Computed values

Task: estimate the HSE06 result for Na6Hf2O7 in P-1.
Answer: calculated Eg^dir 4.53 eV, calculated SOC-corrected band gap 4.50 eV and calculated lowest direct bandgap including spin-orbit interaction 4.52 eV

Task: estimate the AM05 result for trigonal LiRhS2 in P-3m1, trigonal.
Answer: isotropic shear modulus μ (Hill approximation) 41.38 GPa, Young's modulus (Voigt–Reuss–Hill average) 104.5 GPa, elastic stiffness constant C11 169.6 GPa, elastic stiffness constant C12 59.71 GPa, elastic stiffness constant C13 39.92 GPa and elastic stiffness constant C33 86.54 GPa

Q: What does r2SCAN give for orthorhombic Ga2SeS2 in Imm2, orthorhombic (temperature: 600 K)?
A: The median speed of heat-carrying phonons along the lowest-κ direction is 1.7 km/s and the median relaxation time τ of the heat carriers in the most thermally resistive direction is 21 ps.

Q: What does r2SCAN give for the hexagonal Sc3O(10-10) surface in P6_3/mcm, hexagonal (Sc-terminated, with Sc beneath)?
A: The vacuum work function is 3.07 eV.

Q: What does r2SCAN give for Sr2Ag4In5 in Immm?
A: The E_form is -0.29 eV atom⁻¹.

Q: What does HSE06 with spin–orbit coupling give for holes in the valence band of HZO in P4/nbm, tetragonal?
A: The maximum power factor divided by relaxation time at 300 K is 59 ×10¹⁰ W/(m K² s), the maximum power factor divided by relaxation time at 600 K is 100 ×10¹⁰ W/(m K² s) and the maximum power factor divided by relaxation time at 900 K is 130 ×10¹⁰ W/(m K² s).

Q: What does r2SCAN+rVV10 give for rhombohedral Sc2Zr5O10Se2S in R3m, rhombohedral?
A: The E_hull (compound itself excluded from the hull) is 47 meV per atom.

Q: What does HSE06 with spin–orbit coupling give for CB electrons in monoclinic In2Ti2O7 in C2/m, monoclinic?
A: The thermopower at 300 K for a doping level of 1e+18 cm⁻³ is -499 uV/K, the thermopower at 300 K for a doping level of 1e+19 cm⁻³ is -306 uV/K, the thermopower at 300 K for a doping level of 1e+20 cm⁻³ is -150 uV/K and the thermopower at 300 K for a doping level of 1e+21 cm⁻³ is -85 uV/K.

Q: What does rev-vdW-DF2 give for rhombohedral ReWS4 in R3m, rhombohedral?
A: The crystallographic density Dx is 7.739 g cm⁻³, the average nearest-neighbor distance is 2.411 Å, the lattice parameter a is 3.176 Å, the unit cell dimension c is 36.72 Å and the average nearest-neighbor distance at the 6-coordinate W site is 2.419 Å.

Q: What does r2SCAN+U+rVV10 shifted to the HSE06 gap give for triclinic Ni(AsF6)2 in P-1, triclinic?
A: The refractive index extrapolated to infinite wavelength is 1.49, the high-frequency dielectric constant is 2.23, the refractive index at 589 nm is 1.50, the birefringence in the long-wavelength limit is 0.004, the birefringence at 589 nm is 0.004 and the Abbe number is 78.

Task: estimate the r2SCAN result for monoclinic SrCF in C2/m, monoclinic.
Answer: RMS atomic displacement (Sr, a axis, 298 K) 0.091 Å, root mean square displacement (RMSD) of Sr along the crystallographic b axis at 298 K 0.095 Å, rms displacement of Sr along c at 298 K 0.099 Å, RMS atomic displacement (C, a axis, 298 K) 0.116 Å, root mean square displacement (RMSD) of C along the crystallographic b axis at 298 K 0.126 Å and rms displacement of C along c at 298 K 0.109 Å

Q: What does r2SCAN give for orthorhombic La2PuTaN5 in Cmc2_1, orthorhombic?
A: The volume is 15.4 Å3/atom.

Q: What does r2SCAN give for tetragonal MnNiRuZn in P4mm, tetragonal?
A: The (ρλ)_max (worst transport axis) is 19.7 ×10⁻¹⁶ Ω m² and the transport spin polarization Pt is 35 %.

Task: estimate the vdW-DF2 result for rhombohedral COSe in R3m, rhombohedral.
Answer: bulk modulus B0 8 GPa

Q: What does r2SCAN give for monoclinic Zr3Pd4Bi4 in Pm, monoclinic?
A: The bulk modulus B0 is 87 GPa.

Q: What does r2SCAN+rVV10 with HSE06 band edges give for the V_{Tl} defect in rhombohedral thallium bismuth telluride in R-3m, rhombohedral (at the chemical potential limit most favorable to the defect)?
A: The formation energy in the 0 charge state with the Fermi level at the valence band maximum is 0.34 eV and the formation energy in the -1 charge state with the Fermi level at the valence band maximum is 0.35 eV.

Task: estimate the r2SCAN+U result for orthorhombic MnGa2TeO8 in Cmmm, orthorhombic.
Answer: average Mn vibrational frequency ωav 343 cm⁻¹, average Ga vibrational frequency ωav 228 cm⁻¹, average Te vibrational frequency ωav 261 cm⁻¹ and average O vibrational frequency ωav 492 cm⁻¹

Task: estimate the r2SCAN result for the orthorhombic yttrium oxyfluoride(101) surface in Pnma, orthorhombic (Y-terminated, with F beneath).
Answer: occupied surface-state level above the bulk VBM 0.13 eV, lowest empty surface level below the bottom of the conduction band 0.69 eV and mean of the two principal surface stresses (tension positive) 1.1 N/m

Q: What does r2SCAN give for monoclinic Hf2PTe2 in C2/m, monoclinic?
A: The N(E) within ~0.4 eV of EF is 0.295 states/eV per atom.

Q: What does r2SCAN+rVV10 give for an orthorhombic Ni2Ge(101)/rhombohedral SrSn2As2(0001) stack?
A: The ideal work of separation (W_sep) is 1.25 J/m^2, the shortest distance across the interface is 2.48 Å and the Φ(Ni2Ge) − Φ(SrSn2As2) is 1.17 eV.

Task: estimate the r2SCAN+rVV10 result for C16H16N4O in P-1.
Answer: E_form -0.03 eV atom⁻¹

Task: estimate the DD-RSH-CAM result for O vacancy in wolframite InTaO4 in P2/c (site 4g at 0.24 0.12 0.6) (remark: further charges may be stable).
Answer: (0/+2) defect level above the top of the valence band 4.14 eV, (0/+2) defect level below the bottom of the conduction band 2.37 eV, (−1/0) defect level above the top of the valence band 5.58 eV, (−1/0) defect level below the bottom of the conduction band 0.92 eV, (−2/−1) defect level above the top of the valence band 5.92 eV and (−2/−1) defect level below the bottom of the conduction band 0.58 eV

Q: What does r2SCAN+rVV10 shifted to the HSE06 gap give for tetragonal CsNa2CrS4 in I-42m, tetragonal?
A: The refractive index extrapolated to infinite wavelength is 2.16, the high-frequency dielectric constant is 4.68, the refractive index at 589 nm is 2.43, the birefringence in the long-wavelength limit is 0.099, the birefringence at 589 nm is 0.285 and the direct absorption onset at α = 1 μm⁻¹ is 1.78 eV.

Q: What does r2SCAN give for Ni2TiIn in Fm-3m?
A: The rms atomic displacement of nickel per Cartesian direction at 0 K is 0.050 Å, the rms atomic displacement of titanium per Cartesian direction at 0 K is 0.043 Å and the rms atomic displacement of indium per Cartesian direction at 0 K is 0.037 Å.

Q: What does MACE-MPA-0 (machine-learned potential) give for CuAu-ordered copper indium sulfide (+3% (100) biaxial strain, out-of-plane dimension fixed)?
A: The softest optical mode frequency at q = 0 (negative if unstable) is 65.89 cm⁻¹.

Q: What does r2SCAN give for tetragonal ScMgRh4Al2 in P4/mmm, tetragonal?
A: The superconducting Tc for a Coulomb pseudopotential of 0.10 is 0.00 K and the superconducting Tc for a Coulomb pseudopotential of 0.16 is 0.00 K.

Q: What does r2SCAN give for Ba4ZrTi3O12 in I4mm?
A: The energy above hull (E_hull) is 7 meV per atom, the energy of cohesion is 6.55 eV atom⁻¹ and the crystallographic density Dx is 6.06 g cm⁻³.

Task: estimate the r2SCAN result for tetragonal Ta4Pt5Zn in P4/mmm, tetragonal.
Answer: (ρλ)_max (worst transport axis) 21.9 ×10⁻¹⁶ Ω m²

Task: estimate the HSE06+D3(BJ) result for monoclinic Sb4O2S2TeSe in Cm, monoclinic.
Answer: volume 22.0 Å3/atom

Q: What does r2SCAN+rVV10 give for orthorhombic lithium orthotitanate in Cmcm, orthorhombic?
A: The net magnetic moment μ is 0.00 Bohr magnetons per atom.

Q: What does r2SCAN+rVV10 give for a triclinic Ca2V2O7(101)/hexagonal CuI(11-20) stack?
A: The ideal work of separation (W_sep) is 0.43 J/m^2, the shortest distance across the interface is 1.97 Å and the dipole-induced potential shift at the interface is -0.66 eV.

Task: estimate the HSE06+D3(BJ) result for monoclinic antimony selenoiodide in C2/m, monoclinic.
Answer: calculated energy gap 1.04 eV
When SbSeI (Pnma) is measured, the band gap is 1.7 eV.